crystal; space group; functional; result
C10H11ClN2O2S; P-1; r2SCAN+rVV10; "bulk over shear modulus 2.16; longitudinal sound speed 3.56 km/s; transverse sound speed 1.90 km/s; mean sound speed 2.13 km/s; Debye temperature 291 K; minimum lattice thermal conductivity 0.87 W/(m K)"
HgTe; P3221; HSE06 with spin–orbit coupling; "undoped Seebeck coefficient with scattering by density of states (600 K) -714 μV/K; undoped Seebeck coefficient with scattering by density of states (900 K) -463 μV/K"
Pm-3m BaSnO3(100) on Fm-3m SrO(100); -; r2SCAN+rVV10; "work of separation 1.25 J/m²; shortest distance across 2.25 Å; interface dipole 2.72 eV"
Ba2Ag3InGa4; P-4m2; r2SCAN; "permittivity at 633 nm (ε1) -8.8; permittivity at 633 nm (ε2) 15"